| crystal | symmetry | functional | remark | result |
|---|---|---|---|---|
| Ga2Zn6Y | P4/mmm, No. 123 | r2SCAN | - | states at the Fermi level 0.21 per eV per atom |
| Os2VNbLi2Ge2 | P-4m2, No. 115 | r2SCAN | - | electron mass (in the ab plane) 0.60 m_e; electron mass (along c) 0.56 m_e |
| CaMgRhGe2 | I-4m2 | r2SCAN | metallic, and in good metals electrons carry most of the heat | bulk over shear modulus 2.12; longitudinal sound speed 5.02 km/s; transverse sound speed 2.70 km/s; mean sound speed 3.02 km/s; Debye temperature 336 K; minimum lattice thermal conductivity 0.81 W/(m K) |
| ordered SrGe0.5Si0.5 | P2_1/m, No. 11 | r2SCAN | - | resistivity times mean free path along worst axis 90.0 ×10⁻¹⁶ Ω m² |
| HfGeO4 | Cmmm, No. 65 | LDA | doubtful: it includes the strain energy of another functional's geometry | formation energy -2.92 eV/atom |
| K4Ac3NpTe8 | R-3m | r²SCAN+rVV10 | - | calculated band gap 1.38 eV |
| CaMnB2O6 | R-3, No. 148 | r²SCAN+U | - | rms displacement along one axis at 0 K (Ca) 0.048 Å; rms displacement along one axis at 0 K (Mn) 0.035 Å; rms displacement along one axis at 0 K (B) 0.051 Å; rms displacement along one axis at 0 K (O) 0.054 Å |
| LiAuCm4O8 | Cmmm, No. 65 | r²SCAN shifted to the HSE06 gap | - | refractive index at long wavelengths 2.18; electronic permittivity 4.75; refractive index at 589 nm 2.23; birefringence at long wavelengths 0.145; birefringence at 589 nm 0.164; Abbe number 29 |